Calculated properties

With r2SCAN, we obtain for LaRuSn₂ in Cmcm a La 5d PDOS at EF (states/eV/La atom) of 0.75, a La 4f PDOS at EF (states/eV/La atom) of 0.11, a Ru 4d PDOS at EF (states/eV/Ru atom) of 1.12, a Sn 5s PDOS at EF (states/eV/Sn atom) of 0.053 and a Sn 5p PDOS at EF (states/eV/Sn atom) of 0.40. Calculations on Ti₂MoCr in P4/nmm with r2SCAN (remark: the magnetic order is undecided) yield a largest atomic magnetic moment of 2.76 Bohr magnetons, a spontaneous magnetization of 0.00 T, a modulus of the electron spin polarization P(EF) of 0.00 % and an E(lowest non-FM order) − E(FM) of -329 meV per magnetic atom. Calculations on ScMgPdIn in F4̄3m with r2SCAN yield an ε2^inter(0.5 eV) of 22, an ε2^inter(0.75 eV) of 52, an ε2^inter(1 eV) of 37, an ε2^inter(1.25 eV) of 18, an ε2^inter(1.5 eV) of 9.8 and an ε2^inter(2 eV) of 7.0. Calculations on Zr₂Mo₃Ir in R3̄m (+4.5% shear strain between [11-20] and [1-100]) with HISS yield a computed Eg of 0.00 eV. With r²SCAN+U+rVV10, we obtain for RbCdTiCl₆ in Cc a convex hull distance ΔE_hull of 29 meV per atom and a ρ_calc of 2.85 g/cm3. With PBEsol, we obtain for VTaNbC₃ in P4mm a c33 of 677.0 GPa, a c44 of 173.7 GPa, a polycrystalline Poisson's ratio ν (Hill average) of 0.229, a polycrystalline longitudinal sound velocity of 7.930 km s⁻¹, a shear sound speed (polycrystalline) of 4.700 km s⁻¹ and an elastic Debye temperature θD of 711.3 K. Calculations on Ca₂GaMoO₆ in P2₁/c with r²SCAN+U yield a convex hull distance ΔE_hull of 26 meV per atom and a ρ_calc of 5.01 g/cm3. Calculations on Ba₂ZnTe₂F₂ in P4̄m2 with SevenNet-0 (machine-learned potential) yield a lowest zone-center optical phonon frequency (negative if imaginary) of 50.20 cm^-1. Calculations on LaAu2Ge2 in P4/nmm with r2SCAN yield a density of states at the Fermi level with spin-orbit coupling of 0.32 per eV per atom. Calculations on VO in Pbcm with HSE06 yield a computed Eg of 3.35 eV. Calculations on BaTe₂O₆ in Cmcm with r²SCAN+rVV10 yield a shear modulus of 41 GPa and an elastic modulus (E) of 107 GPa. Calculations on Sr₂MoWO₈ in I4̄ with PBEsol (remark: doubtful) yield an electron band mass of 3.38 m_0. Calculations on K₅Ti₃F₁₄ in P4/mnc with r²SCAN+U yield a depth of the opposite-spin VBM below the overall VBM of 4.44 eV and a CBM offset between the two spin channels of 0.69 eV. With r²SCAN+rVV10 and r²SCAN, we obtain for In₄As₃P in Pmm2 an average electronic contribution to the dielectric constant of 12.07. With r2SCAN, we obtain for Hᵢ in zincblende AlAs in F4̄3m a transition level ε(+/−) measured from the VBM of 0.81 eV. Calculations on AlMo₃N₅ in Pmc2₁ with r2SCAN yield a computed Eg of 0.00 eV. Calculations on Eu3InO in Pm-3m with r2SCAN yield a shear modulus of 30 GPa and an elastic modulus (E) of 75 GPa. With r2SCAN, we obtain for Na₂(H₂SeO₃)(SeO₄)·H₂O in Cmc2₁ a convex hull distance ΔE_hull of 0.0 meV per atom, a cohesion energy of 3.64 eV per atom and a ρ_calc of 3.06 g/cm3. Calculations on La4In2O in I4/mmm with r2SCAN yield a bandwidth of hyperbolic dispersion of 0.00 eV and an average interband contribution to Im(ε) in the 800–2500 nm range of 31. Calculations on La₃Y₃Bi₃Te₂Se in Cm (at 3 GPa) with r2SCAN yield a lowest zone-center optical phonon frequency (negative if imaginary) of 51.46 cm^-1. With r²SCAN+rVV10, we obtain for RbGeVSe₃ in P2₁/m a Bader volume averaged over Rb sites of 27.8 Å3, a Bader volume averaged over Ge sites of 18.1 Å3, a Bader volume averaged over V sites of 10.8 Å3 and a Bader volume averaged over Se sites of 32.2 Å3. With r2SCAN, we obtain for Sr₂Ir₃AuGa₄ in P4̄m2 a computed Eg of 0.00 eV. Calculations on AlNbMoO₇ in P2₁/m with r²SCAN+rVV10 yield a ρ_calc of 4.60 g/cm3, an E_compound − E_competing phases of 78 meV per atom and a cohesion energy of 6.29 eV per atom. With r²SCAN+U, we obtain for Sr₂Cu₃O₄Cl₂ in I4/mmm an absolute value of eQV_zz/h at the oxygen nucleus of 4.66 MHz, a highest NQR transition frequency for O of 1.29 MHz, a Vzz(Cl) of -0.37 ×10²¹ V/m², a chlorine electric field gradient (EFG) asymmetry parameter of 0.00, an absolute value of eQV_zz/h at the chlorine nucleus of 0.737 MHz and a highest NQR transition frequency for Cl of 0.368 MHz.